We ran r2SCAN meta-GGA on the Y-Cu-Al compound YCu4Al2 [I4/mmm] (partner: Al(001), face: (1 1 0)) and found that its W_adh with Al(001) (DFT, r²SCAN) is 2.35 J/m2 and its r2SCAN wetting ratio with Al(001) is 1.093.